La₂GaN₃ (space group C2/c, No. 15), substitutional carbon on the nitrogen site (C_{N}), site 4e at 0 0.99 0.25, in equilibrium with the phases into which the crystal would decompose
functional: r2SCAN with HSE06 band edges
defect formation energy at the valence band maximum (q = +3): -0.15 eV
defect formation energy at the valence band maximum (q = +2): 0.90 eV
defect formation energy at the valence band maximum (q = +1): 1.79 eV
defect formation energy at the valence band maximum (q = 0): 2.39 eV
defect formation energy at the valence band maximum (q = -1): 3.43 eV

amorphous arsenic-antimony-selenium (17 at.% As, 33 at.% Sb and 50 at.% Se)
functional: DFT-r2SCAN
remark: a learned potential made the glass
static k value: 25.656

Fr2Ga2SeS3 (space group P1)
functional: r2SCAN+rVV10 shifted to the HSE06 gap
refractive index at 589 nm for light polarized nearly perpendicular to the ab plane: 2.06
principal refractive index at 589 nm (10° from b): 2.09
refractive index n_a at 589 nm: 2.19

CsBaHO (space group F-43m)
functional: DFT-r2SCAN
atomic volume: 25.9 A^3/atom